Task: estimate the r²SCAN+rVV10 result for rock-salt TiN (Fm-3m).
Answer: unit-cell volume 75.83 Å³ and number of atoms in the cell 8

Q: What does PBE give for Sn₂CSi (Pmm2)?
A: The unit cell volume is 85.80 Å³, the number of atoms in the cell is 4 and the volume per atom is 21.45 Å³.

Q: What does HSE06 give for NiAs-type MgSe (P63/mmc)?
A: The unit cell volume is 81.57 Å³ and the number of formula units Z is 2.

Q: What does PBEsol give for InVO₄ (I4₁/a)?
A: The conventional cell volume is 261.1 Å³ and the number of atoms in the cell is 24.